Calculated properties

- monoclinic Y2ZnO4 in #12: r2SCANh static permittivity 15.2
- LaNbO4 in Cmc21: DFT-PBEsol static permittivity 114.5 [expt.: LaNbO4 (C2/c): static permittivity = 19.3 (ceramic, at microwave frequency)]
- monoclinic Be3(AsO4)2·2H2O in #15: DFT-r2SCAN static permittivity 6.0
- triclinic Mg2MnSbO6 in #1: r2SCAN+U and HSE06 static permittivity 11.5
- triclinic Tl3SbS4 in #2: r2SCAN and r2SCAN+rVV10 static permittivity 22.5
- CaGa2O4 in P21/c: r2SCANh static permittivity 10.3 [expt.: CaGa2O4 (phase not stated): static permittivity = 10.6 (ceramic, at microwave frequency, sintered at 1275 C)]
- orthorhombic Ca(HF2)2 (calcium hydrogen difluoride) in #70: DFT-r2SCAN static permittivity 10.0
- orthorhombic RbKAu2S2 in #38: DFT-PBEsol static permittivity 9.7
- GeSiO4 in I41md, -3% biaxial strain in the (001) plane: DFT-r2SCAN static permittivity 10.8
- β-lithium metatitanate in #15: DFT-r2SCAN static permittivity 30.4 [expt.: static permittivity = 22.2 (β, monoclinic, ceramic, microwave frequency, sintered at 1250 C, not fully dense (3.183 g/cm3))]
- YAG (Y3Al5O12) in Ia-3d: DFT-r2SCAN static permittivity 11.0 [expt.: static permittivity = 10.6 (garnet, single crystal, microwave frequency)]
- tetragonal SrS3 (strontium trisulfide) in #113: DFT-PBEsol static permittivity 14.1